Calculated properties

r2SCAN+rVV10 gives F2H18N2Pb6Pd in C2/m a unit cell volume of 883.0 Å³ and a number of formula units Z of 2.
r²SCAN gives Ge5Sn in I-4m2 a unit cell volume (Z = 2) of 297.3 Å³.